* chalcopyrite ZnSiAs2 in I-42d: r2SCAN+D4 calculated density 4.76 g/cm^3, formation energy ΔEcp relative to the most competing phases -112 meV/atom [measured: density = 4.7 g/cm³ (chalcopyrite)]
* monoclinic KCuMn₂O₆ in C2/m: r2SCAN+U computed bandgap 1.54 eV
* Tl3Hg3ScO3 in C2/m: r2SCAN+rVV10 heat of formation -1.25 eV per atom
* rhombohedral SbPI₆ in R3: DD-RSH-CAM with spin-orbit coupling computed bandgap 2.93 eV